Calculated properties

hexagonal WO3 (space group P6/mmm)
functional: PBE
isotropic shear modulus μ (Hill approximation): 112.5 GPa
polycrystalline Young's modulus (Hill): 278.5 GPa
E − E(P4/nmm): 25.96 meV atom⁻¹